Computed values

According to PBEsol, Zn6S2Se3Te [No. 156] (+3% shear strain between [0001] and [1-100]) (remark: doubtful: the gap is so narrow that the bands may be inverted) has a hole mass (harmonic mean over directions) of 0.271 m_e.
At the LDA level, AgH2AlCO5 [No. 74] shows a hole mass (harmonic mean over directions) of 2.671 m_e.
According to PBEsol, InAl3As2P2 [No. 5] has a hole mass (harmonic mean over directions) of 0.249 m_e.
At the RPBE level, GeSiO4 [No. 82] (remark: doubtful) shows a hole mass (harmonic mean over directions) of 5.590 m_e.
At the PBEsol level, Mg2ZnO3 [No. 139] (+2.25% biaxial strain in the (001) plane) shows a hole mass (harmonic mean over directions) of 0.891 m_e, a shear modulus (Hill average) of 94.94 GPa, a Young's modulus (Hill average) of 234.4 GPa, an elastic constant C11 of 261.9 GPa and an elastic constant C12 of 39.27 GPa.
At the PBEsol level, In2GaAlO6 [No. 146] (+1% biaxial strain in the (11-20) plane) (remark: doubtful) shows a hole mass (harmonic mean over directions) of 1.792 m_e.
Experimentally, SiC (F-43m) has a hole mass of 0.45 m_e (3C). At the PBE level, beta-SiC shows a hole mass (harmonic mean over directions) of 0.491 m_e.
At the GLLB-SC level, CdHgZnTe3 [No. 44] (-1.5% biaxial strain in the (001) plane) shows a hole mass (harmonic mean over directions) of 0.108 m_e.